DFT results

* monoclinic Y3Fe2Co4Si6 [C2/m]: r²SCAN magnetic moment 0.00 μB per formula unit
* monoclinic ScIBr2 [C2/m]: rev-vdW-DF2 net moment m per formula unit 0.00 μ_B
* monoclinic La2ThFeSb6 [C2]: r²SCAN total spin moment 0.00 μB per formula unit
* rhombohedral Cu2YBiO6 [R3]: r²SCAN (remark: doubtful) net moment per formula unit 0.00 μB
* cubic TiWNi4 [F-43m]: SCAN (remark: another spin order may be lower) net moment m per formula unit 2.37 μ_B
* trigonal LiNpCu2P2 [P-3m1]: r²SCAN net moment m per formula unit 3.98 μ_B
* rhombohedral K3Rh3NpS8 [R-3m]: r²SCAN total magnetic moment 0.00 μB/formula unit
* orthorhombic Ta4Nb8O28BrF3 [Cmmm]: HSE magnetic moment 0.00 μB/formula unit
* tetragonal Pb2MgF6 [I4/mmm]: PBE0 net moment m per formula unit 0.00 μ_B
* FrBaSb [P4/nmm]: r2SCAN+rVV10 net magnetic moment 0.00 μB per formula unit
* monoclinic Tl2CuVSe4 [P2/c]: r2SCAN+rVV10 net magnetic moment 0.00 μB per formula unit
* rhombohedral CrMnCl6 [R3]: LDA (remark: another spin order may be lower) net moment m per formula unit 1.00 μ_B
* tetragonal K3TlF4 [I4/mmm]: HSE total magnetic moment 0.00 μB/formula unit
* orthorhombic Ca5In2Sb2P4 [Pbam]: r²SCAN magnetic moment per formula unit 0.00 μB
* orthorhombic tantalum(IV) sulfide [Ama2]: r2SCAN+rVV10 net magnetic moment 0.08 μB per formula unit
* cubic VCo2Ge [Fm-3m]: PW91 net magnetic moment 2.99 μB per formula unit
* Nd3N2Cl [P63/mmc]: vdW-DF3-opt2 (remark: 4f moments left out) total spin moment per formula unit 0.00 μB
* rhombohedral BC6 [R-3m]: r²SCAN net moment m per formula unit 0.00 μ_B
* ZnCl2 [I-42d]: r²SCAN net magnetic moment 0.00 μB/formula unit
* cubic RhAu7 [Fm-3m]: r2SCAN+rVV10 net magnetic moment 0.00 μB/formula unit
* orthorhombic ScGe3 [Cmcm]: r²SCAN total spin moment per formula unit 0.00 μB
* monoclinic Fe8Co2Si [C2/m]: HSE total spin moment per formula unit 25.82 μB
* tetragonal InPS4 [I-4]: r²SCAN magnetic moment per formula unit 0.00 μB
* Cu3Sn [Pmmn]: BEEF-vdW magnetic moment 0.00 μB per formula unit